DFT results

r²SCAN predicts that GdSeF (P4/nmm) has a Weiss temperature of -0.11 K. r2SCAN+U gives CaLaMnMoO6 (No. 7) a Weiss temperature of -30 K. r2SCAN+U predicts that Lu2CuB4O10 (No. 14) has a Weiss temperature of 0.80 K. r²SCAN predicts that Ti2In5 (No. 127) has a Weiss temperature of 83 K.